Computed values

Formula  Space group  Method  Atomic volume [Å³/atom]
SrCa3Cu4  No. 156  hybrid DFT (HSE06)  28.7
WPt  No. 2  DFT (PBEsol)  15.2
Pd5Ge  C2/m  hybrid DFT (HSE06)  14.9
MoCr2Ni9  No. 123  DFT (r2SCAN)  11.3
Sr2HfAlO6  No. 225  SCAN  12.2
Hg3S2Se  No. 186  r2SCAN+D3(BJ)-ATM  26.9
In3AlP3As  Cm  HISS  24.5
LiPdGa  No. 189  DFT (r2SCAN)  14.1